[r²SCAN] Au4Ga3 [I4/mmm, no. 139]: perceptual lightness L* = 87, CIELAB a* = 1, CIELAB yellow-blue coordinate b* = 2, C* = 2